Simulation summary

rhombohedral Cs2Pb3Po(CO3)2F2 (space group R3m) by PBE0 -> calculated E_g 2.83 eV
orthorhombic MgPt2In2 (space group Pmmn) by r²SCAN -> K_0 114 GPa
tetragonal strontium aluminum niobate (Sr2AlNbO6) (space group P4/mmm), uniaxially strained by -1% along [001] by HSE06 -> calculated E_g 1.86 eV
LiThF5 (space group I41/a) by r²SCAN -> heat of formation -4.10 eV atom⁻¹
Ni7UO2(BO4)2(BO3)2 (space group Pnnm) by r2SCAN+U -> m_h* along c 5.7 mₑ, effective mass of holes in the a direction 6.5 mₑ
orthorhombic MgZn4O5 (space group Immm) by SevenNet-l3i5 (machine-learned potential) -> mean atomic volume 10.1 Å3/atom
rhombohedral Ca3Ta3MoN8 (space group R-3m) by r²SCAN -> magnetic moment per atom 0.00 Bohr magnetons per atom
dicalcium manganate (Ca2MnO4), thin film exposing the (010) face, thickness ≈ 14 Å, indices referred to the ordered cell, Pb substituted for the outermost Ca by HSEsol -> calculated E_g 2.26 eV